Within r2SCAN + spin-orbit coupling, CB electrons in K₂PdAs₂ (Cmcm) (remark: The undoped crystal's own electrons and holes change the coefficient by 10 μV/K or more up to 10¹⁸ per cm³ at 600 K and up to 10¹⁹ at 900 K, and the second set's often at heavier doping and lower temperature too. Those values hang on the gap, and on giving electrons and holes the same relaxation time. r2SCAN usually makes a gap too narrow. HSE06 gives these bands a gap of 1.53 eV) is found to have a maximum PF/τ at 300 K of 26 ×10¹⁰ W/(m K² s), a maximum PF/τ at 600 K of 48 ×10¹⁰ W/(m K² s) and a maximum PF/τ at 900 K of 72 ×10¹⁰ W/(m K² s).

Within DFT-r2SCAN, KBaSb (P6₃/mmc) is found to have an E_form of -1.02 eV/atom.

CaSn(CO₃)₂ (R3̄) was studied in DFT-r2SCAN, where its bulk modulus B equals 72.6 GPa.

Fe17O18 (P-1) was studied in r2SCAN+U, where its avg. Bader vol. (Fe) equals 9.0 Å³ and its avg. Bader vol. (O) equals 11.6 Å³.

Within DFT-PBEsol, SrNiSeO6 (P312) (at 6 GPa) is found to have a minimum optical phonon frequency ω_min at the Γ point (imaginary modes negative) of 142.2 cm⁻¹.

Within DFT-r2SCAN, Ta₂Mo (P4/mmm) is found to have a N(E_F) with SOC of 0.87 per eV per atom.

FePd₂Ni (P2/m) was studied in SevenNet-l3i5 (machine-learned potential), where its atomic volume equals 13.7 Å³/atom.

C₁₀H₂₁NO₇Zn (P1̄) was studied in r2SCAN+rVV10, where its C 2p PDOS per atom integrated over occupied states equals 2.7, its centroid of the occupied C 2p PDOS (E_VBM = 0) equals -4.93 eV, its O 2p PDOS per atom integrated over occupied states equals 4.8 and its centroid of the occupied O 2p PDOS (E_VBM = 0) equals -3.32 eV.